Calculated properties

| formula | symmetry | system | functional | remark | result | measured |
|---|---|---|---|---|---|---|
| Na2CdF4 | #55 | - | r2SCAN | - | average volume of sodium atoms by Bader partitioning 8.4 Å^3; average volume of cadmium atoms by Bader partitioning 14.1 Å^3; average volume of fluorine atoms by Bader partitioning 15.7 Å^3 | - |
| ZnSb2O6 | #162 | - | r2SCAN | - | E_hull 79 meV atom⁻¹; cohesive energy of the solid 4.15 eV per atom; calculated density 6.42 g/cc; ΔH_f (incl. SOC) -1.516 eV per atom | ZnSb2O6 (tetragonal, C4 type, P42/mnm): density 6.75 g/cm³ |
| GeSi5C6 | P-4m2 | - | GFN1-xTB (tight binding) | - | bulk modulus B_0 198 GPa | - |
| Ti2PtN | #166 | - | PET-OMat-S (machine-learned potential) | - | G_Hill 99.90 GPa; Young's modulus (Voigt–Reuss–Hill average) 257.1 GPa; c11 344.8 GPa; c12 102.9 GPa; c13 131.7 GPa; c33 395.1 GPa | - |
| ScTaO4 | #14 | - | r2SCAN | - | effective LO phonon energy ħω_LO 77 meV | - |
| CsRb2Pa3S8 | #8 | - | r2SCAN+rVV10 | - | average volume per atom 34 Å^3/atom | - |
| BaLaON | #29 | - | r2SCAN shifted to the HSE06 gap | - | static index of refraction (electronic only) 2.19; high-frequency dielectric constant 4.79; n(589 nm) 2.32; Δn (long-wavelength limit) 0.054; Δn at 589 nm 0.071; direct-transition absorption onset at α = 1 × 10⁴ cm⁻¹ 2.76 eV | - |
| Sr5PtC2S2 | #8 | - | r2SCAN | - | formation energy -1.2 eV per atom | - |
| Ba2Cu(BO3)2 | #12 | - | r2SCAN | - | C44 31.4 GPa; C55 22.8 GPa; C66 13.5 GPa; C15 13.2 GPa; C25 1.6 GPa; C35 9.4 GPa | - |
| BaAg2SiSe4 | #121 | - | r2SCAN | signs depend on the cell's orientation | SHG coefficient d14 -9.95 pm/V | - |
| CuGe2SiP4 | #121 | - | r2SCAN | - | 450 nm reflectance 42 %; 550 nm reflectance 37 %; 633 nm reflectance 33 %; 650 nm reflectance 32 % | - |
| MgMnSc4S8 | #160 | 600 K | r2SCAN | - | median free path ℓ of the phonons that carry heat 32 nm; median heat-carrier speed 3.0 km/s; τ_median of heat-conducting phonons 8.8 ps | - |
| cubic Sc2O3 | Ia-3 | interstitial Cr | DD-RSH-CAM | further charges may be stable | (+4/+3) CTL above the VBM 0.55 eV; (+4/+3) CTL below the CBM 6.74 eV | - |
| Ta3Pt | Pm-3n | - | r2SCAN | - | ε_1 at 633 nm 1.6; imaginary relative permittivity (2nk) at 633 nm 36 | - |
| ZrS | #189 | - | PBEsol | - | c33 233.4 GPa; c44 80.92 GPa; Poisson's ratio ν_H in the Hill approximation 0.314; longitudinal acoustic velocity (polycrystalline average) 6.152 km/s; shear sound speed (polycrystalline) 3.205 km/s; elastic Debye temperature θ_D 398.8 K | - |
| ScSbO4 | P2/c | - | r2SCAN | - | fraction of the positive contribution to thermal expansion canceled by modes with negative Grüneisen parameters at room temperature (r2SCAN) 4 %; mean linear thermal expansion coefficient at room temperature within the full quasi-harmonic approximation (r2SCAN) 4.5 10⁻⁶/K | - |
| Y3Tl5 | #63 | - | r2SCAN | - | ε_1 at 633 nm -5.5; imaginary relative permittivity (2nk) at 633 nm 22 | - |
| YAl7N8 | Cm | Mg on Y's site | r2SCAN with HSE06 band edges | further charges may be stable; Its formation energy is below zero at every Fermi level, so either the crystal takes up this defect in bulk, or a competing phase that would limit it isn't listed | ZPL position for electron capture by a center of charge 0 3.64 eV; d_FC (electron capture, initial charge state 0) 0.68 eV; mean phonon energy ħω for electron capture at q = 0 74 meV; HR factor S, lower limit (e⁻ capture, charge state 0) 9.2; classical nonradiative multiphonon (NMP) barrier for electron capture in charge state 0 3.21 eV; photoluminescence peak energy for radiative recombination of a conduction-band electron with the defect in charge state 0 2.96 eV | - |
| ordered Hg0.25Cd0.75Te | #115 | Li at the Cd position, Wyck. 1d, x/a = 0, y/b = 0, z/c = 0.5 | HSE06 | - | (0/-1) CTL above the VBM 0.03 eV; (0/-1) CTL below the CBM 1.08 eV | - |
| IrPtGe2 | #26 | - | r2SCAN | - | G 82.8 GPa; modulus of elasticity 215 GPa; Poisson ratio 0.30; calculated density 13.9 g/cc; modulus of hydrostatic compression 176 GPa; Ranganathan–Ostoja-Starzewski anisotropy index 0.13 | - |
| Zr4RhSi | #97 | - | r2SCAN | - | bare Drude plasma energy 2.72 eV; minimum Drude plasma frequency over polarization directions 1.87 eV; lowest plasmon energy 17.30 eV; quasi-static Q_LSPR (−ε_1/ε_2) at 633 nm 0.45; solar absorptance α_s (opaque) 37 %; daylight transmittance of a 10 nm film 26 % | - |
| Zn4MnTe5 | #82 | - | r2SCAN+rVV10 | - | calculated VBM–CBM gap 1.9 eV | - |
| RbVBr3 | #194 | - | HSE06 | - | high-frequency dielectric constant 3.23; RI 1.80; double refraction 0.094; R (below E_g) 0.081; electronic polarisability 15.1 Å³ per formula unit | - |
| KNpF4 | Cmmm | - | r2SCAN shifted to the HSE06 gap | - | refractive index along the a axis at 589 nm 1.55; RI at 589 nm (along b) 1.57; refractive index along the c axis at 589 nm 1.53 | - |